Calculated properties

With r2SCAN, we obtain for hP12-tungsten diboride (10-12) (top layer W, then B) an outer atoms move out from slab middle (W) of -0.28 Å.
Calculations on tetragonal Mg3Rh2Cu (P4/mmm, no. 123) with r2SCAN yield a unscreened plasma energy of free electrons of 5.36 eV, a least unscreened plasma energy over polarisations of 5.20 eV, a lowest plasmon of 14.89 eV, a plasmonic quality −ε1/ε2 at 633 nm of 0.65, a sunlight absorbed by an opaque piece of 32 % and a daylight through a 10 nm film of 29 %.
Calculations on Ga3Al2P2Sb3 (R3m) (-0.5% biaxial strain in the (0001) plane) with PET-OMAD-S (machine-learned potential) yield an energy relative to the unstrained cell of 0.523 meV/atom and a mean in-plane stress, positive in tension of -0.668 GPa.
With r2SCAN, we obtain for rhombohedral Ti2Co3Ga2 (R-3m, no. 166) a nearest neighbours (Co–Ga) of 2.42 Å and a nearest neighbours (Ti–Co) of 2.42 Å.
Calculations on triclinic K3GeO3(NH2) (P-1, no. 2) with r2SCAN yield a mean Bader basin volume (K) of 19.7 Å³, a mean Bader basin volume (Ge) of 8.5 Å³, a mean Bader basin volume (O) of 18.0 Å³, a mean Bader basin volume (N) of 18.8 Å³ and a mean Bader basin volume (H) of 3.4 Å³.
With r2SCAN, we obtain for tetragonal BaMg2AgGe (I4mm, no. 107) (remark: metallic, and in good metals electrons carry most of the heat) an electronic thermal conductivity by Wiedemann Franz at 300 K of 32 W/(m K), a bulk over shear modulus of 1.72, a longitudinal sound speed of 4.10 km/s, a transverse sound speed of 2.35 km/s, a mean sound speed of 2.61 km/s, a Debye temperature of 264 K and a minimum lattice thermal conductivity of 0.56 W/(m K).
With r²SCAN+rVV10 with HSE06 band edges, we obtain for substitutional vanadium on the Zr site in beta-zirconium nitride bromide a unpaired electrons (charge +1) of 0.00, a unpaired electrons (charge 0) of 1 and a unpaired electrons (charge -1) of 2.
Calculations on orthorhombic LaCrAl4 (Pmma, no. 51) with r²SCAN with spin–orbit coupling yield a magnetic anisotropy constant of 0.091 MJ/m³, a magnetic anisotropy energy of 0.066 meV per magnetic atom, a magnetic anisotropy field of 0.84 T, a magnetic hardness parameter of 1.25, a bound on the energy product of 15 kJ/m³ and a spin magnetisation of 0.27 T.
With HSE06 with spin–orbit coupling, we obtain for the junction between Hg0.25Cd0.5625Mg0.1875Te and cadmium telluride on a (001) CdTe substrate an electron barrier from the first layer into the second of 0.180 eV, a hole barrier from the first layer into the second of 0.009 eV, a calculated first layer's gap of 1.077 eV and a calculated second layer's gap of 1.266 eV.
With r2SCAN, we obtain for cubic nickel digermanide (111) (Fm-3m, no. 225) an adsorption energy of O by r2SCAN of 0.84 eV, an adsorption energy of N by r2SCAN of 1.33 eV and an adsorption energy of N less that of O by r2SCAN of 0.49 eV.
Calculations on thorium(IV) nitride (0001) on top of thallium(III) fluoride (101) with r²SCAN+rVV10 yield a work of separation of 5.63 J/m², a shortest distance across of 2.11 Å and an interface dipole of -2.36 eV.
Calculations on orthorhombic La3Mg3In8 (Immm, no. 71) with r2SCAN yield a volume of 26.3 Å³ per atom.
With HSE06, we obtain for MgAgF4 (P21/c) a density of states within about 0.4 eV of the Fermi level of 0.225 states/eV per atom.
Calculations on triclinic WMoO4 (P-1, no. 2) with HSE06 yield a calculated band gap of 0.00 eV.
With r2SCAN, we obtain for Ta4N3 (I4/mmm) (+0.8% uniaxial strain along [001]) a lowest optical phonon at the zone centre (negative if imaginary) of 64.49 cm⁻¹.
With r2SCAN, we obtain for cubic Zr3Al3C (Fd-3m, no. 227) a mean energy of a set of vacancies of 1.78 eV.
With r²SCAN+rVV10, we obtain for the (01-1) surface of GdCuHg10Se4S8 (P1) a surface energy of 0.44 J/m².
With r2SCAN, we obtain for cubic Cs2RbBiF6 (110) (Fm-3m, no. 225) (top layer 2 F, then Cs2RbBiF2) a filled surface states above valence top of 0.14 eV, an empty surface states below conduction bottom of 0.50 eV and a tensile surface stress averaged over directions of 0.0 N/m.
With r2SCAN, we obtain for orthorhombic La6Au2Zn (Immm, no. 71) an electrons per atom (filled shells, Zn 3d) of 9.9 and a band centre from the Fermi level (filled shells, Zn 3d) of -7.07 eV.
With r2SCAN, we obtain for monoclinic NaHgBF4 (C2/m, no. 12) a field gradient Vzz (Na) of -0.67 ×10²¹ V/m², a field gradient's asymmetry (Na) of 0.11, a quadrupole coupling size (Na) of 1.68 MHz, a highest NQR line (Na) of 0.843 MHz and a field gradient's asymmetry (B) of 0.78.
With HSE06 with spin–orbit coupling, we obtain for holes in Bi3AsTe3 (P21/m) a Seebeck coefficient at 600 K (doping 1e+18 per cm³) of -101 μV/K, a Seebeck coefficient at 600 K (doping 1e+19 per cm³) of -97 μV/K, a Seebeck coefficient at 600 K (doping 1e+20 per cm³) of -40 μV/K and a Seebeck coefficient at 600 K (doping 1e+21 per cm³) of 95 μV/K.
Calculations on cubic TiNi2Zn3 (Fd-3m, no. 227) with r2SCAN (remark: metallic, and in good metals electrons carry most of the heat) yield a bulk over shear modulus of 2.74, a longitudinal sound speed of 5.05 km/s, a transverse sound speed of 2.50 km/s, a mean sound speed of 2.81 km/s, a Debye temperature of 352 K and a minimum lattice thermal conductivity of 0.99 W/(m K).
Calculations on K2Co3F8 (C2/m) with HSE06 yield a calculated band gap of 4.93 eV.
With r2SCAN, we obtain for VCr (Pm-3m) a mean field temperature of 1530 K and a Curie Weiss temperature of -1760 K.